Calculated properties

With PBEsol on HSE06 bands + spin-orbit coupling, we obtain for zinc-blende ZnS an electron mobility (directional average, 300 K) of 455.9 cm2/V·s and a hole mobility at 300 K averaged over x, y and z of 47.63 cm2/V·s. When ZnS (F-43m) is measured, the electron mobility is 180 cm²/(V s) (sphalerite, 298 K) and the hole mobility is 10 cm²/(V s) (cubic, 298 K).
Calculations on Cd2STe (P-4m2) (-0.75% biaxial strain in the (001) plane) with PBEsol on HSE06 bands + spin-orbit coupling yield an electron mobility (directional average, 300 K) of 671.8 cm2/V·s, an electron mobility μ$_{n}$ (avg. in strained plane, T = 300 K) of 672.9 cm2/V·s, a μ$_{e}$ at 300 K (⊥ strained plane) of 669.7 cm2/V·s, a hole mobility at 300 K averaged over x, y and z of 123.8 cm2/V·s, an average hole drift mobility in the plane of strain at 300 K of 154.2 cm2/V·s and a hole mobility perpendicular to the strained plane at 300 K of 63.22 cm2/V·s.
Calculations on antifluorite Na$_{2}$S with PBEsol on HSE06 bands + spin-orbit coupling yield an electron mobility (directional average, 300 K) of 83.62 cm2/V·s.
Calculations on zinc-blende BP (F-43m) (at 20 GPa) with PBEsol on HSE06 bands + spin-orbit coupling yield an electron mobility (directional average, 300 K) of 1093 cm2/V·s and a hole mobility at 300 K averaged over x, y and z of 839.6 cm2/V·s. Measurements on BP (sphalerite, F-43m) at ambient pressure find a hole mobility of 70 cm²/(V s) (300 K, low-temperature form). Measurements on BP (zincblende, F-43m) at ambient pressure find an electron mobility of 120 cm²/(V s).